1. rock-salt AsNp: r2SCAN meta-GGA mean Bader charge (Np) 1.59 e, mean Bader charge (As) -1.59 e
2. orthorhombic cesium rhenium chloride (CsReCl4) [Ama2, #40]: r²SCAN+rVV10 mean Bader charge (Cs) 0.88 e, mean Bader charge (Re) 1.35 e, mean Bader charge (Cl) -0.56 e
3. triclinic Ag4Br2Cl5 [P-1, #2]: r²SCAN+rVV10 mean Bader charge (Ag) 0.72 e, mean Bader charge (Br) -0.24 e, mean Bader charge (Cl) -0.48 e
4. CeCmBr6 [Amm2]: r²SCAN+rVV10 mean Bader charge (Ce) 1.96 e, mean Bader charge (Cm) 1.95 e, mean Bader charge (Br) -0.65 e
5. tetragonal Sc2Cu4Ga3Al intermetallic [P-4m2, #115]: r2SCAN meta-GGA mean Bader charge (Sc) 1.60 e, mean Bader charge (Cu) -0.89 e, mean Bader charge (Ga) -0.38 e, mean Bader charge (Al) 1.48 e
6. Rh4CuGa3 [R-3m]: r2SCAN meta-GGA mean Bader charge (Rh) -0.56 e, mean Bader charge (Cu) 0.23 e, mean Bader charge (Ga) 0.67 e
7. Rb2USb2S6 [C2/m]: r²SCAN+rVV10 mean Bader charge (Rb) 0.82 e, mean Bader charge (U) 2.10 e, mean Bader charge (Sb) 1.31 e, mean Bader charge (S) -1.06 e
8. monoclinic C12H12Cl2CuN8O8 [C2/m, #12]: r²SCAN+rVV10 mean Bader charge (Cu) 1.16 e, mean Bader charge (C) 0.65 e, mean Bader charge (O) -1.05 e, mean Bader charge (N) -1.31 e, mean Bader charge (H) 0.28 e, mean Bader charge (Cl) 3.28 e